DFT results

[GGA-PBEsol] Ag3 Co2 Cu3 [Amm2, #38] (remark: another spin order may be lower): total spin moment per formula unit = 3.11 μB
[r²SCAN] Ge2 Mn7 Si1 [I4/mmm, #139]: total spin moment per formula unit = 0.00 μB
[r²SCAN] Lu2MgTe4 [Fd-3m]: total spin moment per formula unit = 0.00 μB
[r²SCAN] SrCaMg2Si2 [Pmn21]: total spin moment per formula unit = 0.00 μB
[r2SCAN+rVV10] Al2 Cd1 Te4 [I-42m, #121]: total spin moment per formula unit = 0.00 μB
[r²SCAN] Gd1 O6 Sc3 [P63/m, #176]: total spin moment per formula unit = 0.00 μB
[r2SCAN+rVV10] As1 Ra1 S3 [Cmc21, #36]: total spin moment per formula unit = 0.00 μB
[r2SCAN+rVV10] PbLa2Te4 [C2/m]: total spin moment per formula unit = 0.00 μB
[r²SCAN] Au9 Rb4 [R-3m, #166]: total spin moment per formula unit = 0.00 μB
[r2SCAN+rVV10] Heusler Co2MnGa: total spin moment per formula unit = 4.36 μB
[SCAN+rVV10] rutile VO2 [P42/mnm]: total spin moment per formula unit = 1.00 μB
[r²SCAN] Au1 K1 S2 [C2/m, #12]: total spin moment per formula unit = 0.00 μB
[HSE] Ge1 Pb4 S5 [P1, #1]: total spin moment per formula unit = 0.00 μB
[GGA-PBE] Fe3Pd [Pm-3n]: total spin moment per formula unit = 8.63 μB
[r²SCAN] NaFe2Pd3 [P6/mmm]: total spin moment per formula unit = 7.53 μB
[r²SCAN] Po2 Sr1 [I4/mcm, #140]: total spin moment per formula unit = 0.00 μB